Calculated properties

compound; space group; method; result
DyS4SiTl; No. 11; r2SCAN+rVV10; "unit cell volume 334.6 Å³; number of formula units Z 2; volume per atom 23.90 Å³"
HfTa3Sb4; R3; PET-OMat-S (machine-learned potential); "unit cell volume (hexagonal axes) 496.3 Å³; number of formula units Z 3; volume per atom 20.68 Å³"
N2TiZr; No. 160; PET-MAD-S 1.6 (machine-learned potential); "unit cell volume (hexagonal axes) 162.5 Å³; number of atoms in the cell 12"
CuNaTe3Zr; No. 63; r2SCAN; unit cell volume (24 atoms) 652.3 Å³